Calculated properties

formula, symmetry, case, functional, remark, result, experiment
V2AlC (0001)/LiF (100) contact, -, -, r²SCAN+rVV10 with HSE06 band edges, this method failed a lab check: a barrier's change between two metals on one substrate, electron barrier 5.98 eV; hole barrier 5.87 eV, -
Zn2AgF6, C2/m, -, HSE06, -, sizes of the largest moments within atomic spheres (Ag) 0.65 μB, -
ZrO2-ended BaZrO3 (001) with a Zr (0001) overlayer, -, -, r²SCAN+rVV10 with HSE06 band edges, -, electron barrier 0.66 eV, -
Si2CGe, C2/m, -, HSE06, -, calculated band gap 0.00 eV, -
HZO, Pc, "Al_Hf-Ga_Hf complex, long-range-ordered alloy", HSE06, some electrons of Al_Hf–Ga_Hf(-4) may be the host's own; Al_Hf–Ga_Hf(-4) may not be converged, metastable transition level above valence band (-3/-4) 4.90 eV; metastable transition level below conduction band (-3/-4) 0.68 eV, -
Ni2PdSi2, I4/mmm, -, HSE06, -, calculated band gap 0.00 eV, -
cesium hydride, P63/mmc, -, AM05, -, lowest optical phonon at the zone centre (negative if imaginary) 40.81 cm⁻¹; mean electronic relative permittivity 3.175; long-wavelength refractive index (mean over directions) 1.782; birefringence (extraordinary less ordinary index) 0.041, CsH (Fm-3m): refractive index = 1.28 (at 589 nm)
BiGeSbO6, P312, T/K = 600, r²SCAN, -, frequency below which heat is carried in 100 nm grains (50%) 98 cm-1; frequency below which heat is carried in 100 nm grains (90%) 434 cm-1, -